Calculated properties

Q: What does DFT (r2SCAN) give for Sc4Rh2ZnGa in R-3m?
A: The energy above hull is 53 meV/atom, the cohesive energy is 4.68 eV/atom, the states at Fermi level is 0.46 per eV per atom, the unenhanced Sommerfeld coefficient is 8.64 mJ/(mol K²) and the density is 6.16 g/cm³.

Task: estimate the DFT (r2SCAN) result for Fe2TeS3 in Pm.
Answer: energy above hull 156 meV/atom, cohesive energy 3.71 eV/atom, states at Fermi level 0.40 per eV per atom, unenhanced Sommerfeld coefficient 5.64 mJ/(mol K²), density 4.85 g/cm³ and formation energy with spin-orbit coupling -0.298 eV/atom

Q: What does DFT (r2SCAN) give for Zr5TaGe4 in No. 83?
A: The energy above hull is 19 meV/atom, the cohesive energy is 6.03 eV/atom, the states at Fermi level is 0.60 per eV per atom, the unenhanced Sommerfeld coefficient is 14.0 mJ/(mol K²), the density is 8.14 g/cm³ and the formation energy with spin-orbit coupling is -0.835 eV/atom.

As measured, unstrained PrNi5 (hexagonal, P6/mmm) has a Sommerfeld coefficient of 40.02 mJ/(mol K²).
Task: estimate the PBEsol+DMFT result for PrNi5 in No. 191 (+2.4% equibiaxial strain in (0001), other strain components zero).
Answer: electronic heat capacity coefficient γ 40.518 mJ/(mol K²)

Q: What does DFT (r2SCAN) give for Al8Si in I4/mmm?
A: The energy above hull is 64 meV/atom, the cohesive energy is 3.65 eV/atom, the states at Fermi level is 0.38 per eV per atom, the unenhanced Sommerfeld coefficient is 8.10 mJ/(mol K²) and the density is 2.88 g/cm³.

Task: estimate the DFT (r2SCAN) result for Sc2Ru3Ir in No. 194.
Answer: energy above hull 51 meV/atom, cohesive energy 6.22 eV/atom, states at Fermi level 0.82 per eV per atom, unenhanced Sommerfeld coefficient 11.58 mJ/(mol K²), density 10 g/cm³ and formation energy with spin-orbit coupling -0.550 eV/atom

Q: What does r²SCAN+U give for Sr4CrMoO8 in No. 12?
A: The isochoric heat capacity (50 K) is 50 J/(mol K), the isochoric heat capacity (100 K) is 136 J/(mol K), the isochoric heat capacity (200 K) is 238 J/(mol K), the isochoric heat capacity (298 K) is 284 J/(mol K), the isochoric heat capacity (600 K) is 329 J/(mol K) and the isochoric heat capacity (1000 K) is 342 J/(mol K).

Task: estimate the DFT (r2SCAN) result for BiGa3(BO3)4 in No. 155.
Answer: vibrational entropy (50 K) 16 J/(mol K), vibrational entropy (100 K) 66 J/(mol K), vibrational entropy (200 K) 188 J/(mol K), vibrational entropy (298 K) 300 J/(mol K), vibrational entropy (600 K) 560 J/(mol K) and vibrational entropy (1000 K) 788 J/(mol K)

Task: estimate the DFT (r2SCAN) result for Cu4Zn5 in No. 139.
Answer: energy above hull 48 meV/atom, cohesive energy 2.62 eV/atom, states at Fermi level 0.24 per eV per atom, unenhanced Sommerfeld coefficient 5.13 mJ/(mol K²) and density 8.49 g/cm³

Task: estimate the DFT-PBEsol result for ZrIrBi in No. 216.
Answer: lowest optical phonon at the zone centre (negative if imaginary) 150.0 cm⁻¹, mean linear thermal expansion coefficient at 300 K 7.101 10⁻⁶/K, mean Grüneisen parameter at 300 K 1.740, heat capacity at constant pressure at 300 K 72.57 J/(mol K) and entropy at 298.15 K 111.15 J/(mol K)

Q: What does PBEsol+DMFT give for Ca2Rh3Pt in R-3m?
A: The electronic heat capacity coefficient γ is 12.354 mJ/(mol K²).

Task: estimate the DFT (r2SCAN) result for PtCu3Au4 in No. 12.
Answer: energy above hull 98 meV/atom, cohesive energy 3.87 eV/atom, states at Fermi level 0.30 per eV per atom, unenhanced Sommerfeld coefficient 5.68 mJ/(mol K²), density 16.01 g/cm³ and formation energy with spin-orbit coupling 0.004 eV/atom